Q: What does r²SCAN give for Ba2Br2Fe2OSe2 (I4/mmm)?
A: The heat of formation is -1.52 eV atom⁻¹.

Q: What does r²SCAN give for F21H3Rb2Ti4 (P-1)?
A: The F 2p PDOS per atom integrated over occupied states is 5.5 and the centroid of the occupied F 2p PDOS (E_VBM = 0) is -1.46 eV.

Task: estimate the r²SCAN result for BaPb3 (R-3m).
Answer: V/N 34.3 Å³/atom

Q: What does r²SCAN+rVV10 give for C4H8CuN4O8 (C2/c)?
A: The ⟨q_Bader⟩(Cu) is 1.25 e, the ⟨q_Bader⟩(C) is 0.57 e, the ⟨q_Bader⟩(O) is -0.74 e, the ⟨q_Bader⟩(N) is -0.21 e and the ⟨q_Bader⟩(H) is 0.41 e.

Task: estimate the r²SCAN result for TbZn3 (Pnma).
Answer: 11 component of the elastic stiffness tensor in Voigt notation 108 GPa, 12 component of the elastic stiffness tensor in Voigt notation 60.3 GPa, 13 component of the elastic stiffness tensor in Voigt notation 64.0 GPa, 22 component of the elastic stiffness tensor in Voigt notation 150 GPa, 23 component of the elastic stiffness tensor in Voigt notation 44.0 GPa and 33 component of the elastic stiffness tensor in Voigt notation 136 GPa

Q: What does r²SCAN give for the AlGaAs2(001)/tungsten carbide interface?
A: The specific interfacial energy is 2.48 J/m2.

Q: What does r²SCAN give for EuSn3 (Pm-3m)?
A: The plasma frequency ω_p is 4.22 eV, the rms electron group velocity at E_F is 7.78 ×10⁵ m/s and the resistivity–mean free path product (ρλ) is 23.1 ×10⁻¹⁶ Ω m².

Task: estimate the HSEsol result for lanthanum orthoferrite (LaFeO3) (R-3c).
Answer: highest spin moment of any atom 4.235 μB
In the lab, LaFeO3 (Pnma) shows an ordered moment of 4.6 μB (for Fe).

Task: estimate the r²SCAN+rVV10 result for AgSb6Te10 (R-3m).
Answer: ε′(633 nm) 6.2 and imaginary part of the relative permittivity at 633 nm 50

Q: What does r²SCAN+D3(BJ) give for C20H20S2 (P-1)?
A: The lattice parameter a is 4.560 Å, the unit cell dimension b is 7.320 Å, the unit cell dimension c is 12.27 Å, the D_calc is 1.365 g/cm^3, the average nearest-neighbour interatomic distance is 1.177 Å and the minimum first-shell distance around H is 1.083 Å.

Q: What does HSE give for a (10-10) surface slab of Ag2CaIn (about 8 Å thick (on the ordered crystal's own axes), with Cd for the outermost Ag)?
A: The work function is 3.28 eV.

Q: What does r²SCAN give for BaN7Si4Y (P63mc) (at 300 K)?
A: The 100 × F_cubic/F_harmonic at classical thermal displacements is 12, the Γ_4ph as a percentage of Γ_total for heat-carrying phonons is 2 and the Wigner coherence term as a percentage of total κ_L is 2.